double perovskite Sr₂CaOsO₆
functional: r2SCAN
hole effective mass along the b axis: 2.6 m_0
m*h (4° off [10−1]): 13 m_0
hole effective mass at 23° from the normal to the bc plane: 23 m_0

ordered Mg₀.₂₅Zn₀.₇₅S₀.₅Te₀.₅ [R3m, rhombohedral]
functional: PBEsol
lowest optical phonon frequency at Γ (imaginary shown as negative): 26.95 cm-1

Rb₂RuBr₄F₂ [C2/m, monoclinic]
functional: r²SCAN+rVV10
Rb 4p orbital occupancy per atom: 6.0
occupied Rb 4p band centre relative to the VBM: -9.71 eV
Ru 4d orbital occupancy per atom: 6.1
occupied Ru 4d band centre relative to the VBM: -3.34 eV
Br 4p orbital occupancy per atom: 5.4
occupied Br 4p band centre relative to the VBM: -2.09 eV

TaON [C2/m, monoclinic], C_{N} center, 4i site at (0.26, 0, 0.15), under the growth conditions most favorable for the defect
functional: r²SCAN with HSE06 band edges
remark: further charges may be stable
formation energy in the +2 charge state with the Fermi level at the valence band maximum: 0.30 eV
formation energy in the +1 charge state with the Fermi level at the valence band maximum: 2.14 eV
formation energy in the 0 charge state with the Fermi level at the valence band maximum: 3.28 eV
formation energy in the -1 charge state with the Fermi level at the valence band maximum: 4.46 eV

RhGa₄Al [I4/mcm, tetragonal]
functional: BEEF-vdW
electronic DOS in a window of about ±0.4 eV centered on the Fermi energy: 0.385 states/eV per atom

ScZr₂B₆ [P6/mmm, hexagonal]
functional: r2SCAN
interband ε2 at 3 eV: 15
interband ε2 at 5 eV: 8.2

LiPd2Au9 [P-3m1]
functional: HSE06
volume per atom: 16.8 Å3/atom

Al0.9375Ga0.0625As0.75P0.25/Al0.875Ga0.125As0.875P0.125 on GaAs(001)
functional: HSE06 + spin-orbit coupling
conduction band step from the first layer to the second layer: 0.102 eV
valence band step from the second layer to the first layer: -0.075 eV
calculated bandgap of the first layer: 1.936 eV
calculated bandgap of the second layer: 1.964 eV

Ti2MoIr2CoAl2 [P-4m2]
functional: MACE-MPA-0 (machine-learned potential)
elastic modulus C44: 109.6 GPa
Poisson's ratio (Hill): 0.308
longitudinal wave velocity of the polycrystalline aggregate: 5.879 km s⁻¹
polycrystalline transverse sound velocity: 3.096 km s⁻¹
Debye temperature from elastic constants: 425.6 K

CaI₂/WTe₂ vdW heterojunction
functional: r²SCAN+rVV10 with HSE06 band edges
remark: this method failed a lab check: barrier for holes
valence band step from the top layer to the bottom layer: 2.39 eV

La4SnS3 [I4/mmm]
functional: r²SCAN+rVV10
CIELAB lightness L*: 62
CIELAB red-green coordinate a*: 1
CIELAB b*: 2
chroma C*: 3

Sn₃PtS₄Se₂Te₂ [Cm, monoclinic]
functional: rVV10
remark: doubtful: the gap is so narrow that the bands may be inverted
hole effective mass (harmonic mean over directions): 0.217 m_0

Heusler Co₂FeGe [Fm-3m, cubic], dilute Ba impurity
functional: r2SCAN
remark: it replaces Fe; with a chemical potential of -0.61 eV for the replaced atom
E_sol relative to the pure solute element: 5.29 eV

Be2Mg3Se2Te3 [R3m], -1% biaxial strain in the (0001) plane
functional: r2SCAN
CBM effective mass: 0.25 m_0

YAgSe₂ [R-3m, rhombohedral]
functional: r²SCAN + spin-orbit coupling
spin-orbit-induced spin splitting in the valence band: 0.00 meV
coefficient α of the SOC-induced valence-band spin splitting: 0.00 eV Å
CB spin splitting: 0.00 meV
spin-splitting coefficient αCB: 0.00 eV Å

InSb3 [Cmcm]
functional: r²SCAN+rVV10
interband ε2 at 0.5 eV: 55
interband ε2 at 0.75 eV: 36
interband ε2 at 1 eV: 35
interband ε2 at 1.25 eV: 38
interband ε2 at 1.5 eV: 45
interband ε2 at 2 eV: 33

Nb₃WMo₄ [P4/mmm, tetragonal]
functional: HSE06
remark: without LO-TO splitting
highest phonon wavenumber at q = 0 (without LO–TO splitting): 271 cm-1

MgZn7Se8 [F-43m]
functional: r2SCAN
peak electromechanical coupling k² of the shear thickness mode: 0.0 %
maximum effective transverse piezoelectric coefficient e31,f: 0.03 C m⁻²
highest figure of merit for piezoelectric energy harvesting: 0 GPa

C₃₀H₂₂ [P-1, triclinic]
functional: HSE06
calculated lowest direct bandgap: 3.90 eV
calculated electronic band gap Eg with SOC included: 3.82 eV

Na2LiUS4 [P2/m]
functional: r2SCAN
magnitude of the U spin magnetic moment with spin-orbit coupling: 1.06 Bohr magnetons

La₅AgBi₃ [P6₃/mcm, hexagonal]
functional: r²SCAN+rVV10
formation energy: -0.93 eV/atom

Rb₂TaNiSe₄ [C2/c, monoclinic]
functional: r²SCAN+rVV10
shear modulus of elasticity: 10 GPa
Young's modulus (Y): 25 GPa

ordered Sr₂AlTa₀.₃₇₅Nb₀.₆₂₅O₆ [R-3m, rhombohedral]
functional: HSE06
volume per atom: 11.7 Å3/atom

Sc₄Co₃Au [P4/mmm, tetragonal]
functional: r2SCAN
minimum Sc–Co interatomic distance: 2.69 Å
minimum Sc–Au interatomic distance: 2.93 Å

non-crystalline O₀.₆₃₆₄La₀.₁₈₁₈Hf₀.₁₈₁₈, Nb_{Hf} center, site-averaged
functional: HSE06
remark: this method failed its lab check; a learned potential made the glass
(+1/0) defect level above the top of the valence band: 3.88 eV
(+1/0) defect level below the bottom of the conduction band: 1.45 eV
(0/-1) defect level above the top of the valence band: 4.52 eV
(0/-1) defect level below the bottom of the conduction band: 0.81 eV

BaV₈O₂₁ [P-1, triclinic], Baᵢ center
functional: r²SCAN with HSE06 band edges
remark: further charges may be stable
(+2/+1) defect level above the top of the valence band: 2.22 eV
(+2/+1) defect level below the bottom of the conduction band: 0.19 eV
(+1/0) defect level below the bottom of the conduction band: 0.05 eV

AuSiTe [Pnma, orthorhombic]
functional: HSE06
calculated electronic band gap Eg with SOC included: 0.00 eV

BaSrMgLaTe₄ [P2/m, monoclinic]
functional: HSE06
volume per atom: 34.7 Å3/atom

LaRhSiN [P4/nmm, tetragonal]
functional: r2SCAN
shear modulus of elasticity: 79.0 GPa
Young's modulus (Y): 203 GPa
Poisson ratio: 0.29
calculated density: 7.17 g cm⁻³
inverse volume compressibility: 158 GPa
universal anisotropy factor AU: 0.22

NbVFe [Imma, orthorhombic]
functional: r2SCAN
electronic DOS in a window of about ±0.2 eV centered on the Fermi energy: 1.115 states/eV per atom

Nb₂P₄O₁₅ [P2₁, monoclinic], 1s core orbital of oxygen, reference: IrO2, in space group 136
functional: r2SCAN
binding energy EB (E_VBM = 0): 529.29 eV
core-level ΔEb: -0.71 eV
initial-state CLS: -3.40 eV
core-hole screening contribution to the binding energy shift: 2.69 eV

BaMgZnSe₃ [Cmcm, orthorhombic]
functional: LDA
volume per atom: 23.8 Å3/atom